formula & space group & case & theory & remark & result \\
\hline
InGaZnO$_4$ & P2/m & O vacancy complexed with a Ga vacancy ($\mathrm{V_{O}}$–$\mathrm{V_{Ga}}$), an ordered alloy & r2SCAN & - & (-1/0) defect level above the top of the valence band 0.53 eV \\
Y$_2$TeSe$_2$ & Immm & Te self-interstitial ($\mathrm{Te_{i}}$) & DD-RSH-CAM & further charges may be stable & (0/+4) defect level above the top of the valence band 0.23 eV; (0/+4) defect level below the bottom of the conduction band 2.19 eV; (-1/0) defect level above the top of the valence band 2.08 eV; (-1/0) defect level below the bottom of the conduction band 0.33 eV; (-2/-1) defect level above the top of the valence band 2.30 eV; (-2/-1) defect level below the bottom of the conduction band 0.11 eV \\
ScInSe2 & R3m & In vacancy & HSE06 & - & (-1/0) defect level above the top of the valence band 0.00 eV; (-1/0) defect level below the bottom of the conduction band 0.40 eV \\
stibnite Sb$_2$S$_3$ & - & Sb vacancy ($\mathrm{V_{Sb}}$), site 4c at 0.03 0.25 0.17 & HSE06 & further charges may be stable & (+1/+3) defect level above the top of the valence band 0.18 eV; (+1/+3) defect level below the bottom of the conduction band 1.65 eV; (-3/+1) defect level above the top of the valence band 0.89 eV; (-3/+1) defect level below the bottom of the conduction band 0.95 eV \\
ferroelectric orthorhombic HfO$_2$ & - & C on the Hf site ($\mathrm{C_{Hf}}$) & HSE06 & further charges may be stable & (-3/-2) defect level above the top of the valence band 4.99 eV; (-3/-2) defect level below the bottom of the conduction band 1.09 eV; (-4/-3) defect level above the top of the valence band 5.21 eV; (-4/-3) defect level below the bottom of the conduction band 0.87 eV \\
ZnAs$_2$ & P4$_3$2$_1$2 & Ge on the As site ($\mathrm{Ge_{As}}$), site 8b at 0.17 0.69 0.45 & HSE06 & - & (0/+1) defect level above the top of the valence band 0.10 eV; (0/+1) defect level below the bottom of the conduction band 1.63 eV; (-1/0) defect level above the top of the valence band 0.52 eV; (-1/0) defect level below the bottom of the conduction band 1.21 eV \\
2H-WSe$_2$ & P6$_3$/mmc & W vacancy complexed with N on the Se site ($\mathrm{V_{W}}$–$\mathrm{N_{Se}}$) & HSE06 & N_Se–v_W(0) is lower with its parts further apart; at or just beyond a band edge in HSE06 & (0/+1) defect level above the top of the valence band -0.07 eV; (0/+1) defect level below the bottom of the conduction band 1.52 eV \\
Cu$_2$CdSiTe$_2$Se$_2$ & Fmm2 & Li on the Cd site ($\mathrm{Li_{Cd}}$) & HSE06 & - & (-1/0) defect level above the top of the valence band 0.04 eV; (-1/0) defect level below the bottom of the conduction band 1.14 eV \\
KScO2 & R-3m & K on Sc's site & r²SCAN with HSE06 band edges & further charges may be stable & (-2/-1) defect level above the top of the valence band 1.70 eV; (-2/-1) defect level below the bottom of the conduction band 3.66 eV \\
cubic Mg$_2$Si & - & P on the Si site ($\mathrm{P_{Si}}$) & r²SCAN with HSE06 band edges & further charges may be stable & (0/+1) defect level above the top of the valence band 0.55 eV; (0/+1) defect level below the bottom of the conduction band 0.01 eV \\
4H-SiC & P63mc & B on C's site next to Mg on Si's site & HSE06 & B_C–Mg_Si(+3) can rearrange into a lower defect; B_C–Mg_Si can rearrange into a lower defect & (-1/+3) defect level above the top of the valence band 0.70 eV; (-1/+3) defect level below the bottom of the conduction band 2.44 eV \\
CaF$_2$ & Fm$\bar{3}$m & F self-interstitial complexed with Y on the Ca site ($\mathrm{F_{i}}$–$\mathrm{Y_{Ca}}$) & r2SCAN & the host may rearrange around Y_Ca–F_i(-1) & (-1/0) defect level above the top of the valence band 7.93 eV \\
NdCuS$_2$ & P2$_1$/c & N on the S site ($\mathrm{N_{S}}$), site 4e at 0.09 0.73 0.5 & HSE06 & further charges may be stable; 4f levels left out & (-1/+1) defect level above the top of the valence band 0.10 eV; (-1/+1) defect level below the bottom of the conduction band 1.97 eV \\
HfZrO4 & Pc & Sc on Hf's site next to Y on Hf's site, an ordered alloy & PBE0 & the host may rearrange around Sc_Hf–Y_Hf(+1) & (0/+1) defect level above the top of the valence band 0.98 eV \\
W2MoSe6 & P-6m2 & Mo vacancy & r²SCAN+rVV10 with HSE06 band edges & - & (-3/-2) defect level above the top of the valence band 1.01 eV; (-3/-2) defect level below the bottom of the conduction band 0.52 eV; (-4/-3) defect level above the top of the valence band 1.38 eV; (-4/-3) defect level below the bottom of the conduction band 0.16 eV \\
Ba$_2$LaSbO$_6$ & R$\bar{3}$ & N on the O site ($\mathrm{N_{O}}$) & HSE06 & - & (+2/+3) defect level above the top of the valence band 0.51 eV; (+2/+3) defect level below the bottom of the conduction band 5.35 eV; (0/+2) defect level above the top of the valence band 1.71 eV; (0/+2) defect level below the bottom of the conduction band 4.14 eV; (-1/0) defect level above the top of the valence band 2.25 eV; (-1/0) defect level below the bottom of the conduction band 3.60 eV \\
Hg$_2$GeO$_4$ & Fddd & O vacancy ($\mathrm{V_{O}}$) & DD-RSH-CAM & further charges may be stable & (0/+2) defect level above the top of the valence band 2.49 eV; (0/+2) defect level below the bottom of the conduction band 0.68 eV \\
InGa3O6 & P-1 & Mg on In's site & HSE06 & further charges may be stable & (-1/0) defect level above the top of the valence band 0.87 eV; (-1/0) defect level below the bottom of the conduction band 2.89 eV \\
Ge3SiO8 & P3221 & P on Si's site & r²SCAN with HSE06 band edges & further charges may be stable & (0/+1) defect level above the top of the valence band 4.92 eV; (0/+1) defect level below the bottom of the conduction band 0.93 eV \\
IrF$_3$ & R$\bar{3}$c & F vacancy ($\mathrm{V_{F}}$) & r²SCAN with HSE06 band edges & further charges may be stable & (-1/0) defect level above the top of the valence band 1.62 eV; (-1/0) defect level below the bottom of the conduction band 1.60 eV \\
rutile GeO$_2$ & P4$_2$/mnm & O vacancy complexed with an O vacancy ($\mathrm{V_{O}}$–$\mathrm{V_{O}}$) & PBE0 & - & (+1/+2) defect level above the top of the valence band 3.35 eV; (0/+1) defect level above the top of the valence band 3.42 eV \\
clinoenstatite (MgSiO$_3$) & - & Si-on-Mg antisite defect ($\mathrm{Si_{Mg}}$), site 4e at 0.24 0.01 0.46 & DD-RSH-CAM & further charges may be stable & (+1/+2) defect level above the top of the valence band 6.02 eV; (+1/+2) defect level below the bottom of the conduction band 3.30 eV; (0/+1) defect level above the top of the valence band 6.30 eV; (0/+1) defect level below the bottom of the conduction band 3.01 eV \\
Dy2OS2 & Pnma & F on O's site & HSE06 & further charges may be stable; 4f levels left out & (0/+1) defect level above the top of the valence band 3.10 eV; (0/+1) defect level below the bottom of the conduction band 0.03 eV \\
tetragonal SrZrO$_3$ & - & O vacancy ($\mathrm{V_{O}}$), site 4a at 0 0 0.25 & DD-RSH-CAM & further charges may be stable; The perfect crystal gains by a distortion that a defect or a carrier set off in another calculation, so it is probably unstable at 0 K, and these numbers are for the undistorted form & (+1/+2) defect level above the top of the valence band 4.48 eV; (+1/+2) defect level below the bottom of the conduction band 2.01 eV; (0/+1) defect level above the top of the valence band 5.09 eV; (0/+1) defect level below the bottom of the conduction band 1.39 eV \\